Computed values

Calculations on AlPt4La2Ge3 in P-4m2, #115 with r2SCAN meta-GGA yield a N(E_F) with SOC of 0.52 per eV per atom. With r2SCAN meta-GGA, we obtain for LaPt3B in Imma a N(E_F) with SOC of 0.55 per eV per atom and a cohesive energy with SOC of 5.99 eV atom⁻¹. With r2SCAN meta-GGA, we obtain for BiPd3P in Pnma, #62 a N(E_F) with SOC of 0.47 per eV per atom. With r2SCAN meta-GGA, we obtain for CaAcOs2N4 in I4/mmm a N(E_F) with SOC of 0.29 per eV per atom.